{"compound": "MgYCu2Ga2", "space_group": "P-3m1, #164", "system": "lattice parameters set to MgYIr2Ga2 values", "method": "r2SCAN", "mean distance to the nearest neighbour [Å]": 2.648, "mean distance from the Cu site to its 7 nearest neighbours [Å]": 2.671}
{"compound": "ordered Al2Sn0.5Si0.5Te", "space_group": "I-4, #82", "system": "(001)-plane biaxial strain: +2%, cell clamped out of plane", "method": "HSE06", "mean distance to the nearest neighbour [Å]": 2.575, "shortest distance from Al to its first shell of neighbours [Å]": 2.472, "longest distance from Al to its first shell of neighbours [Å]": 2.810}
{"compound": "orthorhombic calcium stannate", "system": "(100) facet, 11.4-Å-thick slab", "method": "HSE06", "mean distance to the nearest neighbour [Å]": 2.073, "distance between the film's outermost nuclei [Å]": 10.45, "shortest distance between two atoms [Å]": 1.942}
{"compound": "Pb4Sn3Te7", "space_group": "R3m", "system": "-3.6% biaxial strain in the (0001) plane, other dimensions held", "method": "r2SCAN", "mean distance to the nearest neighbour [Å]": 3.143, "shortest distance from Pb to its first shell of neighbours [Å]": 3.180, "longest distance from Pb to its first shell of neighbours [Å]": 3.196}
{"compound": "Zr3N2", "space_group": "R3m, #160", "system": "(11-20) facet, 4.8-Å-thick slab", "method": "r2SCAN", "mean distance to the nearest neighbour [Å]": 2.101, "distance between the film's outermost nuclei [Å]": 3.264, "shortest distance between two atoms [Å]": 1.987}
{"compound": "CdInAsS", "space_group": "R3m, #160", "system": "ε = +1.5% along [0001], all other strain components zero", "method": "HSE06", "mean distance to the nearest neighbour [Å]": 2.586, "shortest distance from As to its first shell of neighbours [Å]": 2.612, "longest distance from As to its first shell of neighbours [Å]": 2.653}
{"compound": "Ir2PdNi", "space_group": "R-3m", "system": "(11-20) surface, 8.1 Å film", "method": "r2SCAN", "mean distance to the nearest neighbour [Å]": 2.541, "distance between the film's outermost nuclei [Å]": 6.953, "shortest distance between two atoms [Å]": 2.468}
{"compound": "ordered CuIn0.5Al0.5S2", "space_group": "I-42m, #121", "system": "(100) facet, 8.1-Å-thick slab", "method": "r2SCAN", "mean distance to the nearest neighbour [Å]": 2.289, "distance between the film's outermost nuclei [Å]": 7.696, "shortest distance between two atoms [Å]": 2.197}
{"compound": "In2N", "space_group": "P63mc, #186", "system": "lattice parameters set to Sc2N values", "method": "r2SCAN", "mean distance to the nearest neighbour [Å]": 2.321, "mean distance from the In site to its 3 nearest neighbours [Å]": 2.330}
{"compound": "CdSnTe2", "space_group": "R-3m, #166", "system": "lattice parameters set to PbSnTe2 values", "method": "r2SCAN", "mean distance to the nearest neighbour [Å]": 3.215, "mean distance from the Cd site to its 6 nearest neighbours [Å]": 3.179}
{"compound": "ordered Ta1.5Nb1.5Pt", "space_group": "R32, #155", "system": "(10-10) facet, 10.5-Å-thick slab", "method": "r2SCAN", "mean distance to the nearest neighbour [Å]": 2.653, "distance between the film's outermost nuclei [Å]": 9.152, "shortest distance between two atoms [Å]": 2.577}
{"compound": "ZrVAl2", "space_group": "P4/mmm, #123", "system": "lattice parameters set to TiVAl2 values", "method": "r2SCAN", "mean distance to the nearest neighbour [Å]": 2.679, "mean distance from the Zr site to its 12 nearest neighbours [Å]": 2.859}
{"compound": "PbGe2F6", "space_group": "C2/m", "system": "(010) surface, 6.9 Å film", "method": "r2SCAN", "mean distance to the nearest neighbour [Å]": 1.929, "distance between the film's outermost nuclei [Å]": 5.687, "shortest distance between two atoms [Å]": 1.848}
{"compound": "Lu3NiAl3Ge2", "space_group": "P-62m, #189", "system": "lattice parameters set to Y3NiAl3Ge2 values", "method": "PBEsol", "mean distance to the nearest neighbour [Å]": 2.683, "mean distance from the Lu site to its 11 nearest neighbours [Å]": 3.069}
{"compound": "Ag2In", "space_group": "Cmcm, #63", "system": "(001)-plane biaxial strain: +1.5%, cell clamped out of plane", "method": "r2SCAN", "mean distance to the nearest neighbour [Å]": 2.939, "shortest distance from In to its first shell of neighbours [Å]": 2.970, "longest distance from In to its first shell of neighbours [Å]": 3.170}
{"compound": "Co2Pt7", "space_group": "P-31m, #162", "system": "lattice parameters set to Rh2Pt7 values", "method": "PBEsol", "mean distance to the nearest neighbour [Å]": 2.682, "mean distance from the Co site to its 12 nearest neighbours [Å]": 2.716}
{"compound": "Ta2Co7", "space_group": "C2/m, #12", "method": "r2SCAN", "remark": "doubtful", "mean distance to the nearest neighbour [Å]": 2.340, "lattice constant a [Å]": 4.435, "lattice constant b [Å]": 8.247, "lattice constant c [Å]": 6.347, "β of the conventional cell [°]": 110.4, "mean distance from the Ta site to its 16 nearest neighbours [Å]": 2.809}
{"compound": "Ag2Ni3In", "space_group": "R-3m, #166", "system": "lattice parameters set to Mg2Ni3In values", "method": "r2SCAN", "mean distance to the nearest neighbour [Å]": 2.644, "mean distance from the Ag site to its 16 nearest neighbours [Å]": 2.985}
{"compound": "SrScNi2Ga2", "space_group": "P-3m1, #164", "system": "lattice parameters set to SrScPt2Ga2 values", "method": "r2SCAN", "mean distance to the nearest neighbour [Å]": 2.608, "mean distance from the Ni site to its 7 nearest neighbours [Å]": 2.609}
{"compound": "Ag4Al", "space_group": "I4/m, #87", "system": "(100) facet, 9.5-Å-thick slab", "method": "r2SCAN", "mean distance to the nearest neighbour [Å]": 2.791, "distance between the film's outermost nuclei [Å]": 8.725, "shortest distance between two atoms [Å]": 2.763}
{"compound": "ordered Ta0.5Nb0.5Co2Al3", "space_group": "I4/mmm, #139", "system": "(100)-plane biaxial strain: +1%, cell clamped out of plane", "method": "r2SCAN", "mean distance to the nearest neighbour [Å]": 2.519, "shortest distance from Co to its first shell of neighbours [Å]": 2.450, "longest distance from Co to its first shell of neighbours [Å]": 2.482}
{"compound": "ZnIn2SnSb4", "space_group": "I-42m, #121", "system": "(100) facet, 6.4-Å-thick slab", "method": "r2SCAN", "mean distance to the nearest neighbour [Å]": 2.778, "distance between the film's outermost nuclei [Å]": 6.763, "shortest distance between two atoms [Å]": 2.720}
{"compound": "V6CoSe2", "space_group": "P-62m, #189", "system": "lattice parameters set to Ti6CoSe2 values", "method": "r2SCAN", "remark": "doubtful", "mean distance to the nearest neighbour [Å]": 2.554, "mean distance from the V site to its first shell of neighbours [Å]": 2.820}
{"compound": "Sc5Ge3", "space_group": "P63/mcm, #193", "system": "ε = +2.4% along [1-100], all other strain components zero", "method": "r2SCAN", "mean distance to the nearest neighbour [Å]": 2.771, "shortest distance from Ge to its first shell of neighbours [Å]": 2.732, "longest distance from Ge to its first shell of neighbours [Å]": 3.435}